Simulation summary

| Compound | Space group | Theory | Result |
|---|---|---|---|
| Ba8Nb7O24 | P3m1, #156 | r²SCAN | unit cell volume 564.7 Å³; number of atoms in the cell 39 |
| wurtzite ZnS | - | PBE | unit cell volume 80.59 Å³; number of formula units Z 2 |
| HfTi5C4 | C2/m | r²SCAN | unit cell volume 253.6 Å³; number of formula units Z 2 |
| Sc2YS | R-3m, #166 | HSE06 | unit cell volume (hexagonal axes) 287.7 Å³; number of atoms in the cell 12; volume per atom 23.97 Å³ |